{"formula": "In₄Ga₂O₉", "sg": "C2/c", "xc": "HSE06", "conventional cell volume [Å³]": 723.6, "number of formula units Z": 4}
{"formula": "WCo5", "sg": "P-62m", "xc": "PBEsol", "cell volume V (Z = 1) [Å³]": 65.47, "volume per atom [Å³]": 10.91}
{"formula": "LiSb₃O₈", "sg": "P2₁/c", "xc": "r2SCAN", "volume of the unit cell (24 atoms) [Å³]": 271.7}
{"formula": "CaGdSc₄O₈", "sg": "Pmn2₁", "xc": "r2SCAN", "conventional cell volume (28 atoms) [Å³]": 331.2}
{"formula": "MgGe₂ZnO₄", "sg": "P3m1", "xc": "SevenNet-l3i5 (machine-learned potential)", "volume of the conventional unit cell (8 atoms) [Å³]": 116.5, "volume per atom [Å³]": 14.56}
{"formula": "cadmium metagermanate (CdGeO₃)", "sg": "R3̄c", "xc": "PBEsol", "unit cell volume (hexagonal axes, 30 atoms) [Å³]": 312.1, "volume per atom [Å³]": 10.40}
{"formula": "Sr₅Ga₆O₁₄", "sg": "P2₁/c", "xc": "r2SCAN", "unit cell volume (Z = 2) [Å³]": 727.0, "volume per atom [Å³]": 14.54}
{"formula": "GeSi₃₅C₃₆", "sg": "P3m1", "xc": "r2SCAN", "cell volume V [Å³]": 746.6, "number of atoms in the cell": 72, "volume per atom [Å³]": 10.37}
{"formula": "Cd3Zn3S2Se4", "sg": "P3m1", "xc": "PET-OMat-S (machine-learned potential)", "unit cell volume [Å³]": 305.8, "number of formula units Z": 1, "volume per atom [Å³]": 25.48}
{"formula": "SnGe₃", "sg": "P3m1", "xc": "r2SCAN", "conventional cell volume [Å³]": 103.2, "number of formula units Z": 1}
{"formula": "Rb₂Cr₃Mo₃S₆", "sg": "P6̄", "xc": "r²SCAN+rVV10", "volume of the unit cell [Å³]": 290.5, "number of atoms in the cell": 14, "volume per atom [Å³]": 20.75}
{"formula": "Ge₅C₃", "sg": "Cm", "xc": "PBEsol", "unit-cell volume [Å³]": 230.2, "number of formula units Z": 2}
{"formula": "InBN₂", "sg": "P6̄m2", "xc": "LDA", "volume of the conventional unit cell [Å³]": 57.39, "number of formula units Z": 1}
{"formula": "Ni₅Au₄", "sg": "I4/mmm", "xc": "PBEsol", "unit cell volume (Z = 2) [Å³]": 240.6}
{"formula": "KRuO₃", "sg": "Pm3̄m", "xc": "r²SCAN+U", "cell volume V [Å³]": 58.85, "number of atoms in the cell": 5, "volume per atom [Å³]": 11.77}
{"formula": "Pb₂AlTaO₆", "sg": "Fm3̄m", "xc": "SevenNet-l3i5 (machine-learned potential)", "conventional cell volume [Å³]": 497.2, "number of formula units Z": 4}
{"formula": "rock salt cadmium(II) telluride", "xc": "PBE", "cell volume [Å³]": 233.2, "number of formula units Z": 4}
{"formula": "Na₂DyIO₆", "sg": "P2₁/c", "xc": "r2SCAN", "cell volume [Å³]": 251.6, "number of atoms in the cell": 20, "volume per atom [Å³]": 12.58}
{"formula": "MnVCl₅", "sg": "C2/m", "xc": "r²SCANh", "cell volume [Å³]": 689.1, "number of atoms in the cell": 28}
{"formula": "Ga₂SeS₂", "sg": "Imm2", "xc": "r2SCAN", "volume of the unit cell (Z = 2) [Å³]": 229.6}
{"formula": "TiVSe₄", "sg": "P2/m", "xc": "r2SCAN", "volume of the conventional unit cell (6 atoms) [Å³]": 133.9}
{"formula": "Bi₃(TeO₆)(BO₃)", "sg": "P6₃", "xc": "r2SCAN", "unit cell volume (28 atoms) [Å³]": 393.7}
{"formula": "La₄CoZn", "sg": "P2₁/m", "xc": "r2SCAN", "volume of the conventional unit cell (Z = 2) [Å³]": 344.3}
{"formula": "full-Heusler Ni2HfSn", "sg": "Fm-3m", "xc": "MS2", "cell volume (16 atoms) [Å³]": 235.5}